Computed values

formula & symmetry & method & result \\
\hline
HfIn3N4 & Pm-3m & GFN1-xTB (tight binding) & cell volume V (8 atoms) 116.6 Å³; volume per atom 14.58 Å³ \\
Y2WO6 & P212121 & r2SCAN+rVV10 & cell volume V 463.3 Å³; number of atoms in the cell 36; volume per atom 12.87 Å³ \\